Computed values

r²SCAN gives Mn12 P5 [I4/m] a Mn 3d partial density of states at the Fermi level per eV per Mn atom of 0.46 and a P 3p partial density of states at the Fermi level per eV per P atom of 0.10.